First-principles data

We ran r²SCAN+DMFT at 600 K with a fixed double counting on Ge2 Mn3 [R-3m] and found that its spectral weight on magnetic ions normalised to the total at the poorer edge of the DMFT energy gap, assigned 0 if there is no gap or a broad band sets it is 0.00 % and its average long-lived magnetic moment of the Mn atoms from DMFT is 2.05 Bohr magnetons.
We ran PBEsol on Cd3 S2 Se4 Zn3 [P3m1] (remark: doubtful) and found that its direction-averaged optical dielectric constant is 7.180 and its directionally averaged long-wavelength refractive index is 2.680.
We ran r²SCAN+rVV10 on Mo2 O11 Sb2 [R-3m] and found that its bulk-to-shear modulus ratio is 1.78, its compressional wave velocity is 4.62 km s⁻¹, its speed of sound (transverse waves) is 2.62 km s⁻¹, its mean acoustic wave velocity is 2.91 km s⁻¹, its ΘD is 352 K and its minimal lattice thermal conductivity (k_min) is 0.90 W m-1 K-1.
When N3 W1 Y1 [Ama2] (at a temperature of 300 K) is calculated with r²SCAN, the median vg of heat-carrying phonons along the direction of lowest κ is 2.0 km s⁻¹ and the median heat-carrier lifetime in the least thermally conductive direction is 12 ps.
We ran RPA+ on r²SCAN's orbitals on interstitial Ru diffusion in zinc-blende BN (charge state +1, unpaired electrons: 1) (remark: this method missed its lab check) and found that its three-dimensional diffusion barrier is 2.06 eV.
We ran Stillinger-Weber (force field) on Hg4 S1 Se2 Te1 [Pmm2] and found that its cell volume per atom is 28.6 Å3/atom.
When Sr(111) on α-MoB-structured MoB(110) is calculated with r²SCAN+rVV10, the ideal work of separation is 2.12 J m-2, the work of adhesion (lesser of the work of separation and twice the metal surface energy) is 0.86 J m-2, the wetting angle θ is 0 deg and the interfacial separation is 2.24 Å.
We ran r²SCAN + SOC on p-type conduction in As1 Cu1 Na2 [Cmcm] (remark: The undoped crystal's own electrons and holes change the coefficient by 10 μV/K or more up to 10¹⁹ per cm³ at 900 K, and the second set's often at heavier doping and lower temperature too. Those values hang on the gap, and on giving electrons and holes the same relaxation time. r2SCAN usually makes a gap too narrow. HSE06 gives these bands a gap of 1.27 eV) and found that its maximum PF/τ at 300 K is 19 ×10¹⁰ W/(m K² s), its maximum PF/τ at 600 K is 37 ×10¹⁰ W/(m K² s) and its maximum PF/τ at 900 K is 51 ×10¹⁰ W/(m K² s).